Simulation summary

compound, space group, theory, static powder d_eff [pm/V], max. static d_eff (all polarizations parallel) [pm/V]
hexagonal Sr₂NO₆H₃, P6̄2m, "r2SCAN, static, by perturbation theory", 0.33, 0.48